Calculated properties

[r2SCAN+rVV10] TlLuTe2 (R-3m): unit cell volume (hexagonal axes) = 398.3 Å³, number of atoms in the cell = 12, volume per atom = 33.19 Å³
[DFT (PBEsol)] 4H-zinc sulfide: unit cell volume = 154.0 Å³, number of formula units Z = 4